1. AgC2O6Y [C2/c], positive charge carriers (holes): HSE06 with spin–orbit coupling (remark: The holes are so heavy that they may hop rather than move in bands, which the calculation assumes) Seebeck coefficient at 900 K (doping 1e+18 per cm³) 844 μV/K, Seebeck coefficient at 900 K (doping 1e+19 per cm³) 646 μV/K, Seebeck coefficient at 900 K (doping 1e+20 per cm³) 447 μV/K, Seebeck coefficient at 900 K (doping 1e+21 per cm³) 245 μV/K
2. C2Cr4GaZn [P-6m2]: DFT (r2SCAN) bulk modulus 135 GPa
3. MoPt4Rh4 [I4/mmm]: DFT (r2SCAN) plasma frequency 5.48 eV, rms Fermi velocity 4.21 ×10⁵ m/s, resistivity times mean free path 7.46 ×10⁻¹⁶ Ω m², lowest plasma frequency 5.37 eV, highest plasma frequency 5.68 eV, resistivity times mean free path along best axis 6.73 ×10⁻¹⁶ Ω m²
4. Ag3K3P2 [R-3m]: DFT (PBEsol) volume 25.6 Å³/atom
5. Zr2GaAl2 [Fdd2]: DFT (r2SCAN) interband ε2 (0.5 eV) 55, interband ε2 (0.75 eV) 25, interband ε2 (1 eV) 26, interband ε2 (1.25 eV) 25, interband ε2 (1.5 eV) 24, interband ε2 (2 eV) 20
6. zinc tin arsenide [P-4m2]: DFT (r2SCAN) (remark: doubtful: the gap is so narrow that the bands may be crossed or inverted) theoretical smallest direct gap 0.118 eV; vs measured: ZnSnAs2 (chalcopyrite, I-42d): band gap 0.73 eV (300 K)
7. AsBi2Ca6P [P21/c], T/K = 300: r2SCAN+rVV10 lattice thermal conductivity (a) 0.83 W/(m K), lattice thermal conductivity (b) 0.89 W/(m K), lattice thermal conductivity (c) 0.92 W/(m K)
8. AlAs2Ga3InSb3 [Cm], P = 6 GPa: DFT (r2SCAN) (remark: without LO-TO splitting) top optical phonon 362 cm-1